DFT results

SrCr2As2 (I4/mmm) | r2SCAN | number of 3d electrons per chromium atom in filled states: 5.0 | DOS-weighted average of E − E$_{F}$ over occupied Cr 3d states: -1.93 eV | number of 4s electrons per arsenic atom in filled states: 1.7 | DOS-weighted average of E − E$_{F}$ over occupied As 4s states: -11.20 eV | number of 4p electrons per arsenic atom in filled states: 4.2 | DOS-weighted average of E − E$_{F}$ over occupied As 4p states: -3.21 eV
Sm$_{3}$Si$_{2}$O$_{8}$Cl (Pnma) | r2SCAN (remark: 4f levels left out) | convex hull distance ΔE$_{hull}$: 0.0 meV/atom | crystal density: 5.62 g/cm³
SrZn$_{2}$As$_{2}$ (P$\bar{3}$m1), free carriers (electrons) | r2SCAN + spin-orbit coupling (remark: The undoped crystal's own electrons and holes change the coefficient by 10 μV/K or more up to 10¹⁸ per cm³ at 900 K, and the second set's often at heavier doping and lower temperature too. Those values hang on the gap, and on giving electrons and holes the same relaxation time. r2SCAN usually makes a gap too narrow. HSE06 gives these bands a gap of 1.05 eV) | maximum power factor divided by relaxation time at 300 K: 9.3 ×10¹⁰ W/(m K² s) | maximum power factor divided by relaxation time at 600 K: 33 ×10¹⁰ W/(m K² s) | maximum power factor divided by relaxation time at 900 K: 63 ×10¹⁰ W/(m K² s)
Sr7Zr(BO3)6 (R-3), N on O's site, site 18f at 0.04 0.16 0.38, in the growth that favours it most | r2SCAN with HSE06 band edges | formation energy at the VBM for charge state +1: 1.88 eV | formation energy at the VBM for charge state 0: 2.50 eV | formation energy at the VBM for charge state -1: 4.76 eV
CsTbS2 (P63/mmc), holes | r2SCAN + spin-orbit coupling | maximum power factor divided by relaxation time at 300 K: 7.9 ×10¹⁰ W/(m K² s) | maximum power factor divided by relaxation time at 600 K: 21 ×10¹⁰ W/(m K² s) | maximum power factor divided by relaxation time at 900 K: 37 ×10¹⁰ W/(m K² s)
BaB2GeO6 (R-3) | SevenNet-l3i5 (machine-learned potential) | softest optical mode frequency at q = 0 (negative if unstable): 101.3 cm⁻¹
Na2HgSiSe4 (I-42m) | HSE06 (remark: without LO-TO splitting) | top zone-centre optical mode: 437 cm⁻¹
CsCa(N$_{3}$)$_{3}$·H$_{2}$O (P$\bar{1}$) | r2SCAN | convex hull distance ΔE$_{hull}$: 206 meV/atom | cohesive energy of the solid: 4.20 eV atom⁻¹ | crystal density: 2.49 g/cm³
NiPS$_{4}$ (P$\bar{1}$) | r2SCAN+rVV10 | magnetic moment per atom: 0.0 μB/atom
CuAl$_{3}$P$_{2}$Se$_{2}$ (P$\bar{4}$m2), aluminum vacancy, Wyckoff position 2f (0.5, 0.5, 0.26), growth conditions most favorable for the defect | r2SCAN with HSE06 band edges (remark: further charges may be stable) | defect formation enthalpy with the Fermi energy at midgap: 3.01 eV
VMoF8 (P-1) | r2SCAN+U+rVV10 | crystal density: 3.59 g/cm³ | energy above the convex hull of competing phases: 6 meV/atom
Sr$_{2}$GeSe$_{4}$(100)/MoO$_{3}$(100) | r2SCAN+rVV10 | work of separation W$_{sep}$: 0.390 J/m² | shortest film–substrate distance: 2.58 Å | dipole potential step across the interface: -1.66 eV
Fe7Co (Im-3m) | LDA | magnetic moment per atom: 2.0 μB/atom
Ag$_{3}$Al, (11$\bar{2}$0)-oriented slab, about 9 Å thick, with gold in place of the outermost silver | LDA | density of states N(E) averaged over approximately E$_{F}$ ± 0.2 eV: 0.303 states/eV per atom
Zn$_{2}$In$_{2}$S$_{5}$ (P$\bar{3}$m1) | r2SCAN+rVV10 | crystal density: 4.31 g/cm³ | energy above the convex hull of competing phases: 144 meV/atom | cohesive energy of the solid: 3.40 eV atom⁻¹ | total density of states (TDOS) at E$_{F}$: 0.10 per eV per atom
K$_{2}$InTlI$_{6}$ (R3) | r2SCAN | static dielectric constant: 10